| Crystal | Symmetry | Method | G-modulus [GPa] | Young's modulus [GPa] |
|---|---|---|---|---|
| CsPt₂Cd₃ | Cmcm | r²SCAN | 15 | 41 |